First-principles data

[PET-OMAD-S (machine-learned potential)] B2Al4Sb5As (P3m1): VRH shear modulus G = 33.25 GPa, Young's modulus E in the Hill approximation = 84.81 GPa, C11 = 104.9 GPa, C12 = 37.72 GPa, C13 = 35.43 GPa, C33 = 143.2 GPa
[r2SCAN meta-GGA] HfZr2Al4C6 (R-3m, rhombohedral): incompressibility = 201 GPa
[r2SCAN meta-GGA] SrPdPtAl2 (P4/nmm, tetragonal): Fermi-level density of states g(E_F) in the presence of SOC = 0.45 per eV per atom
[r²SCAN+SOC] Li2Cr2O7·2H2O (C2/c, monoclinic): hole-band spin splitting = 0.00 meV, coefficient α of the SOC-induced valence-band spin splitting = 0.00 eV Å, spin-orbit-induced spin splitting in the conduction band = 0.00 meV, CB spin-splitting coefficient α = 0.00 eV Å